First-principles data

At the DFT-PBEsol level, Ag2Cd2CaBa [P-3m1, trigonal] shows a unit cell volume (6 atoms) of 160.8 Å³ and a volume per atom of 26.80 Å³.
At the PET-OMat-S (machine-learned potential) level, Zr2WPtSi4 [Pm] shows a unit cell volume (Z = 1) of 132.5 Å³.
At the r2SCAN+rVV10 level, TaOBr2Cl [C2/m] shows a unit cell volume (Z = 4) of 493.6 Å³ and a volume per atom of 24.68 Å³.
According to DFT-PBEsol, YCd3 [Immm] has a unit cell volume of 173.6 Å³ and a number of atoms in the cell of 8.
At the rigid-ion Morse (force field) level, TiSnBa2O6 [P4/mmm, tetragonal] shows a unit cell volume of 134.2 Å³ and a number of atoms in the cell of 10.
According to DFT-PBE, AuErO [R-3m, rhombohedral] has a unit cell volume (hexagonal axes, Z = 6) of 329.4 Å³ and a volume per atom of 18.30 Å³.
According to DFT (r2SCAN), Tc3WTaZr [P3m1, trigonal] has a unit cell volume of 96.78 Å³ and a number of formula units Z of 1.
At the DFT (r2SCAN) level, W3SiN6 [P3, trigonal] shows a unit cell volume (Z = 6) of 645.0 Å³.
According to r2SCAN+D3(BJ), vanadium oxydibromide [Immm, orthorhombic] has a unit cell volume of 167.0 Å³, a number of atoms in the cell of 8 and a volume per atom of 20.87 Å³.
At the DFT (LDA) level, In2AsP [P-4m2] shows a unit cell volume (4 atoms) of 104.0 Å³.
According to DFT (r2SCAN), MoLi2SiN4 [I-4, tetragonal] has a unit cell volume of 180.6 Å³ and a number of formula units Z of 2.
According to DFT (r2SCAN), Zr26Ba3Na6N39 [P1, triclinic] has a unit cell volume (74 atoms) of 1074 Å³.
According to DFT (r2SCAN), SnYGe [Cmcm, orthorhombic] has a unit cell volume of 286.6 Å³, a number of atoms in the cell of 12 and a volume per atom of 23.88 Å³.
At the r2SCAN+rVV10 level, Ra3IBr5 [Imm2] shows a unit cell volume of 753.3 Å³ and a number of atoms in the cell of 18.
According to DFT-PBEsol, rock-salt niobium carbide [Fm-3m, cubic] has a unit cell volume (Z = 4) of 87.77 Å³.
At the PET-OMAD-S+D3(BJ) (machine-learned potential) level, Ba3NP [P63/mmc] shows a unit cell volume (10 atoms) of 271.4 Å³.